Simulation summary

Compound; Symmetry; Case; Method; Calculated band gap with spin-orbit coupling [eV]
ZrxSn1−xO2 (x = 0.875); P2_1/c; random substitutional alloy; HSE; 5.08
La6Sb3Te2Se; C2/m; -; r2SCAN+rVV10; 0.00